Calculated properties

compound, symmetry, theory, offset of the lowest direct gap above the band gap calculated with DD-RSH-CAM [eV]
Rb3 S2 Se1, No. 55, DD-RSH-CAM with spin-orbit coupling, 0.08